[LDA (VWN)] antifluorite dilithium telluride, uniaxial [111] strain of +2.4%: m_h* (harmonic average over directions) = 0.456 mₑ